DFT results

| Crystal | Space group | Theory | E_hull [meV/atom] | Cohesive energy (E_coh) [eV per atom] | Density of states at the Fermi energy [per eV per atom] | Band-structure Sommerfeld coefficient γ_band [mJ/(mol K²)] | D_calc [g cm⁻³] |
|---|---|---|---|---|---|---|---|
| La8Mg2Ag | C2/m | r²SCAN | 50 | 3.49 | 1.14 | 29.6 | 5.69 |